Calculated properties

formula & symmetry & system & method & binding energy from the valence band top [eV] \\
\hline
tetragonal Bi$_2$O$_2$Te & I4/mmm & O 1s & hybrid DFT (HSE06) & 528.75 \\